Computed values

| formula | space group | functional | result |
|---|---|---|---|
| SrHfPd2 | P4/mmm | OFR2 | unit-cell volume (4 atoms) 84.68 Å³; volume per atom 21.17 Å³ |
| BN (boron nitride) | #187 | r2SCAN+rVV10 | unit-cell volume 35.11 Å³; number of formula units Z 2; volume per atom 8.777 Å³ |
| ZrSe₃ (zirconium triselenide) | #11 | rVV10 | unit-cell volume (8 atoms) 199.3 Å³ |
| IrZr₃Sc₃Sb₂ | #189 | GGA-PBEsol | unit-cell volume 193.9 Å³; number of formula units Z 1; volume per atom 21.54 Å³ |
| PtTi₃N | #47 | HSE | unit-cell volume 66.89 Å³; number of atoms in the cell 5 |
| WTiC | #156 | GGA-PBE | unit-cell volume (Z = 1) 37.88 Å³ |
| MgGa2Al2 | I4/mmm | r²SCAN | unit-cell volume (Z = 2) 185.8 Å³; volume per atom 18.58 Å³ |
| YSc₂N₃ | #139 | DFT-LDA | unit-cell volume 144.0 Å³; number of atoms in the cell 12 |